Calculated properties

r2SCAN+rVV10 run on K4BeAs2 (R-3m) finished: unit cell volume (hexagonal axes) = 706.9 Å³, number of formula units Z = 3
GFN1-xTB (tight binding) run on zinc-blende InP finished: unit cell volume = 213.3 Å³, number of formula units Z = 4
GGA-PBE run on C15 ScAl₂ (Fd3̄m, #227) finished: unit cell volume (Z = 8) = 436.8 Å³
MACE-MPA-0 (machine-learned potential) run on ZrS (P4/nmm, #129) finished: unit cell volume = 72.50 Å³, number of formula units Z = 2